Computed values

1. Cu2SiSe3 (Cc): an independent-particle absorption spectrum (r²SCAN, shifted to HSE06's gap) zero-frequency birefringence at the independent-particle level 0.134, polarization anisotropy of the absorption onset 0.17 eV, static refractive index in the independent-particle approximation 2.99, ion-clamped dielectric constant within the independent-particle approximation (IPA) 8.94, theoretical optical absorption edge minus bandgap 0.08 eV